DFT results

We ran PBEsol on Ca2ZrTiO6 (P4/mmm) and found that its index of refraction n for 193 nm light is 2.026, its Im(ñ) at 193 nm is 1.617 and its isotropically averaged refractive index n(λ → ∞) is 2.314.

We ran r²SCAN on the 237Np Mössbauer spectrum of K2NpCl7 (C2/c) and found that its Np Mössbauer isomer shift with respect to NpAl2 is -22 mm/s.

We ran r²SCAN+rVV10 on the interface between Ni (111) and ZrO2 (100) (polar orthorhombic hafnia type) (remark: this method failed a lab check: a work of adhesion's change between two substrates) and found that its work of separation (WoS) is 1.47 J/m^2, its min(W_sep, 2γ_metal) is 1.47 J/m^2 and its θc is 114 deg. Measurements on Ni on ZrO2 find a work of adhesion of 0.9 J/m² (liquid metal).

We ran r²SCAN+rVV10 on C13H6S12 (P-1) and found that its C–H nearest-neighbor distance is 1.09 Å, its minimum C–C interatomic distance is 1.35 Å and its C–S nearest-neighbor distance is 1.73 Å.

When MgZnFe2Pd12 (I4/mmm) is calculated with TM, the average DOS within approximately ±0.4 eV of the Fermi level is 0.819 states/eV per atom, the spin polarisation of the electronic states near the Fermi level is -13.55 % and the largest atomic spin magnetic moment is 3.259 μB.

When LiBa16Cu31O32 (C2/m) is calculated with HSE06, the E_form is -1.44 eV atom⁻¹.

We ran r²SCAN + SOC on SrMo2O4(PO4)2 (P2_1/c) and found that its spin splitting of the valence band is 0.00 meV, its α (VB spin splitting) is 0.00 eV Å, its conduction band spin-splitting energy is 0.00 meV and its conduction band spin splitting parameter αc is 0.00 eV Å.

We ran r²SCAN on AgCu2TaS4 (P-42m) and found that its E_form is -0.68 eV atom⁻¹.

We ran r²SCANh on Ba3(AsO4)2 (barium arsenate) (R-3m) and found that its net magnetization is 0.00 μB per atom.

We ran PBEsol on TbZn3 (Pnma) and found that its E_form is -0.34 eV atom⁻¹.

We ran AM05 on NaZnBN2 (I-4m2) and found that its mean clamped-ion dielectric constant is 3.792 and its isotropically averaged refractive index n(λ → ∞) is 1.947.

We ran r²SCAN on Y(SeO3)Cl (Pnma) and found that its magnitude of the Cl quadrupole coupling constant is 10.9 MHz and its highest NQR transition frequency for Cl is 5.53 MHz.

We ran PBEsol on rock-salt NaCl (Fm-3m) and found that its average κL at 300 K is 5.196 W m-1 K-1 and its average κL at 300 K (isotopically pure) is 5.294 W m-1 K-1. Measurements on it find a thermal conductivity of 6.5 W/(m K) (rock salt).

When a (001) slab of MnZrS3 (P2_1/m) (14.4 Å film) is calculated with r²SCAN, the net magnetization is 1.00 μB per atom.

When BaCuGa (P213) is calculated with r²SCAN, the mean Ba Bader volume is 29.1 Å3, the mean Cu Bader volume is 22.2 Å3 and the mean Ga Bader volume is 25.6 Å3.

When V2Te3 (P21/m) is calculated with r²SCAN, the unsigned on-site spin magnetic moment (V, w/ SOC) is 2.03 μB.

When HgGaSbTe (R3m) is calculated with Boltzmann equation in r²SCAN+rVV10 (remark: without scattering by electrons), the highest-to-lowest directional ratio of lattice thermal conductivity κl at 300 K obtained by solving the BTE with r2SCAN force constants is 1.80, the worst-direction phonon thermal conductivity kph at 300 K (Boltzmann transport, r2SCAN) is 1.21 W m-1 K-1, the isotropic average of the lattice thermal conductivity tensor at 300 K (Boltzmann transport, r2SCAN meta-GGA) is 1.85 W m-1 K-1 and the average lattice thermal conductivity at 300 K for a grain size of 20 nm (r2SCAN+rVV10) is 1.008 W m-1 K-1.

When C15H20O2 (Cc) is calculated with r²SCAN+rVV10, the C–H nearest-neighbor distance is 1.08 Å, the C–O nearest-neighbor distance is 1.22 Å and the minimum C–C interatomic distance is 1.39 Å.

When NbBrCl (P3m1) is calculated with LDA, the bulk modulus B0 is 49 GPa.

We ran r²SCAN + SOC on n-type carriers in PrAsO4 (praseodymium arsenate) (I4_1/a) and found that its 900 K Seebeck coefficient when doped to 1e+18 carriers per cubic centimeter is -772 μV K⁻¹, its 900 K Seebeck coefficient when doped to 1e+19 carriers per cubic centimeter is -574 μV K⁻¹, its 900 K Seebeck coefficient when doped to 1e+20 carriers per cubic centimeter is -377 μV K⁻¹ and its 900 K Seebeck coefficient when doped to 1e+21 carriers per cubic centimeter is -185 μV K⁻¹.

When Sr2Au4InSi3 (P-4m2) is calculated with r²SCAN, the single-crystal elastic constant C11 is 131 GPa, the single-crystal elastic constant C12 is 49.6 GPa, the single-crystal elastic constant C13 is 74.2 GPa, the single-crystal elastic constant C33 is 132 GPa, the single-crystal elastic constant C44 is 35.1 GPa and the single-crystal elastic constant C66 is 30.2 GPa.

We ran r²SCAN on Ca2YTaO6 (P2_1/c) and found that its single-crystal elastic constant C46 is 6.8 GPa.

When BaAg2GeSe3S (P1) is calculated with r²SCAN + SOC (remark: The undoped crystal's own electrons and holes change the coefficient by 10 μV/K or more up to 10¹⁹ per cm³ at 900 K, and the second set's often at heavier doping and lower temperature too. Those values hang on the gap, and on giving electrons and holes the same relaxation time. r2SCAN usually makes a gap too narrow. HSE06 gives these bands a gap of 1.13 eV), the smallest principal value of intrinsic σ/τ at 300 K is 8.1e-06 ×10¹⁸ per Ω m s, the smallest principal value of intrinsic σ/τ at 600 K is 0.0075 ×10¹⁸ per Ω m s and the smallest principal value of intrinsic σ/τ at 900 K is 0.094 ×10¹⁸ per Ω m s.

When electrons in Ge4SiS6 (Cc) is calculated with HSE06 + SOC, the 300 K Seebeck coefficient when doped to 1e+18 carriers per cubic centimeter is -575 μV K⁻¹, the 300 K Seebeck coefficient when doped to 1e+19 carriers per cubic centimeter is -377 μV K⁻¹, the 300 K Seebeck coefficient when doped to 1e+20 carriers per cubic centimeter is -184 μV K⁻¹ and the 300 K Seebeck coefficient when doped to 1e+21 carriers per cubic centimeter is -51 μV K⁻¹.